Simulation summary

Within DFT (r2SCAN), Y4Cu3Au (Pmm2, no. 25) is found to have a hyperbolic bandwidth of 0.00 eV and an absorptive part ε2 of the interband dielectric function averaged from 800 to 2500 nm of 41.
LaScAg2 (P4/mmm, no. 123) was studied in DFT (r2SCAN), where its partial DOS of La 5d states at EF per eV and La atom equals 1.31, its partial DOS of La 4f states at EF per eV and La atom equals 0.13, its partial DOS of Sc 3d states at EF per eV and Sc atom equals 0.89 and its partial DOS of Ag 4d states at EF per eV and Ag atom equals 0.060.
Within DFT (r2SCAN), SrScAsH2 (Cmcm, no. 63) is found to have an imaginary part of the interband dielectric function at 3 eV of 10 and an imaginary part of the interband dielectric function at 5 eV of 5.4.
Zr4AlC2 (Cmcm, no. 63) was studied in DFT (r2SCAN) (remark: metallic, and in good metals electrons carry most of the heat), where its electronic thermal conductivity from the Wiedemann–Franz law at 300 K equals 19 W m⁻¹ K⁻¹, its bulk-to-shear modulus ratio equals 1.52, its longitudinal elastic wave velocity (vl) equals 6.96 km s⁻¹, its transverse sound velocity equals 4.12 km s⁻¹, its Debye-averaged speed of sound equals 4.57 km s⁻¹, its characteristic Debye temperature Θ equals 531 K and its minimum lattice thermal conductivity equals 1.3 W m⁻¹ K⁻¹.
Li3MnSiO4(CO3) (P21/m, no. 11) was studied in r2SCAN+U, where its heat of formation equals -2.33 eV atom⁻¹.
Within r2SCAN with HSE06 band edges, H vacancy in NH4CsF2 (Pnma) (site 8d at 0.17 0.55 0.44, in equilibrium with the phases into which the crystal would decompose) is found to have a formation energy (charge +1, Fermi level at VBM) of -0.19 eV, a formation energy (charge 0, Fermi level at VBM) of 2.75 eV and a formation energy (charge -1, Fermi level at VBM) of 6.00 eV.
Within r2SCAN+rVV10 with HSE06 band edges, P4/nmm AgLaOS(001) on P63/mmc LaSeF(10-14), fit 3 is found to have a barrier height for holes going from AgLaOS to LaSeF of -0.0290 eV and a barrier height for electrons going from LaSeF to AgLaOS of -0.0833 eV.
Within r2SCAN with HSE06 band edges, the point defect Si(As) in SbO(AsO4) (P212121, no. 19) (at the chemical potential limit most favorable to the defect) (remark: further charges may be stable) is found to have a formation energy (charge 0, Fermi level at VBM) of 1.91 eV and a formation energy (charge -1, Fermi level at VBM) of 3.44 eV.
Na2BSO4F3 (P-1, no. 2) was studied in DFT (r2SCAN), where its average electron effective mass equals 0.59 m₀.
Within hybrid DFT (HSE06), the point defect Cl(C) in Ti2W4CN5 (P3m1, no. 156) (1-in-4 replacement) (remark: doubtful: this method may have relaxed the cell to another structure than the given one) is found to have a D(E) averaged from about 0.4 eV below to about 0.4 eV above EF of 0.207 states/eV per atom.
Within r2SCAN+rVV10 shifted to the HSE06 gap, Rb2AgBrCl6 (I4/mmm) is found to have a refractive index extrapolated to infinite wavelength of 3.78, a high-frequency relative permittivity of 14.3, a Δn(λ → ∞) of 2.488, a birefringence (λ = 589 nm) of 0.235, an E_onset (direct absorption, α = 1/μm) of 0.77 eV and a calculated onset energy in excess of the band gap Eg of 0.04 eV.
The (100) surface of Mg4Al11Ge4BN20 (P1) was studied in DFT (r2SCAN), where its surface energy per unit area equals 2.04 J m-2.
Within DFT (r2SCAN), Pb3Zr2TiO9 (Cm, no. 8) is found to have a powder d_eff of 6.11 pm/V, a maximum second-order NLO coefficient d for co-polarized fundamental and SH waves of 10.4 pm/V and a Miller's ratio of 0.061 pm/V.
Within strained cells' levels (r2SCAN, without spin-orbit coupling), BaAg4Se3 (Cmcm, no. 63) is found to have a hole deformation potential of 2.7 eV.
SrAuGe (I41md, no. 109) was studied in DFT (r2SCAN), where its density ρ equals 7.87 g/cc, its cohesive energy (E_coh) equals 3.78 eV atom⁻¹ and its DOS at the Fermi level equals 0.368 per eV per atom.
the trigonal zirconium disulfide (0001)/tetragonal Zr3GeO8(101) interface was studied in r2SCAN+rVV10, where its work of separation W_sep equals 0.73 J m-2, its d_min (film–substrate) equals 2.01 Å and its interfacial dipole equals 0.51 eV.